Crystal & Space group & Functional & Remark & Result \\
\hline
TaW$_{3}$S$_{4}$Se$_{4}$ & P3m1 & PBE+D3(BJ) & - & cell volume V (Z = 1) 227.3 Å³ \\
SnGeSi$_{4}$ & P3m1 & GFN1-xTB (tight binding) & - & cell volume V (6 atoms) 143.2 Å³ \\
Sr$_{3}$TaO$_{6}$ & P2$_{1}$/c & r2SCAN & - & cell volume V 305.0 Å³; number of formula units Z 2 \\
C15 ScAl$_{2}$ & Fd-3m & MACE-MPA-0 (machine-learned potential) & - & cell volume V 438.8 Å³; number of formula units Z 8 \\
rock-salt SnSe & Fm-3m & PBEsol & - & cell volume V (8 atoms) 209.4 Å³ \\
Ac$_{3}$SnSe$_{3}$ & C2 & r2SCAN+rVV10 & - & cell volume V 867.7 Å³; number of formula units Z 4 \\
Ga$_{7}$Sn$_{3}$ & C2/m & PET-OMat-S (machine-learned potential) & doubtful: it relaxed to a cell whose proportions differ from the given one's by over 8% & cell volume V (20 atoms) 444.3 Å³; volume per atom 22.22 Å³ \\
CuAlCl$_{4}$ (cuprous aluminum tetrachloride) & I-4 & r2SCAN+rVV10 & - & cell volume V (Z = 2) 279.8 Å³ \\